Simulation summary

P-4m2 AlInP2 (112) [zincblende (110)] deposited on P-4m2 CdZnTe2 (100) [zincblende (110)] | r2SCAN+rVV10 | work of separation per unit area: 0.47 J/m² | closest atomic contact across the interface: 2.49 angstrom | interface dipole Δ: 0.12 eV
P6/mmm NbAu2 (11-20) deposited on P6/mmm YSi2 (10-10) | r2SCAN+rVV10 | work of separation per unit area: 2.96 J/m² | closest atomic contact across the interface: 2.35 angstrom | contact potential Vc: 0.66 eV
P6/mmm TaB2 (10-12) deposited on Fm-3m PbSe (100) | r2SCAN+rVV10 (remark: this method failed a lab check: work of separation) | work of separation per unit area: 2.15 J/m²
Fm-3m CoSi2 (111) deposited on Pm-3m ZrRu (110) | r2SCAN+rVV10 | work of separation per unit area: 4.08 J/m² | closest atomic contact across the interface: 2.33 angstrom | contact potential Vc: 0.92 eV
I4/mmm Mn3Ga(112) on Pnma FeB(001) | r2SCAN+rVV10 | work of separation per unit area: 3.69 J/m² | closest atomic contact across the interface: 2.04 angstrom | contact potential Vc: -0.03 eV
I4/mmm SrO2 (001) deposited on P4/nmm NdSF (001) | r2SCAN+rVV10 | work of separation per unit area: 0.36 J/m² | closest atomic contact across the interface: 2.96 angstrom | interface dipole Δ: -0.23 eV
Fm-3m LaBi (100) deposited on I4/mmm NbPd3 (101) | r2SCAN+rVV10 | work of separation per unit area: 2.23 J/m² | closest atomic contact across the interface: 2.71 angstrom | contact potential Vc: -0.74 eV
Pm-3m SrTiO3 (100) deposited on P4/nmm NdOCl (001) | r2SCAN+rVV10 | work of separation per unit area: 0.66 J/m² | closest atomic contact across the interface: 2.65 angstrom | interface dipole Δ: 0.85 eV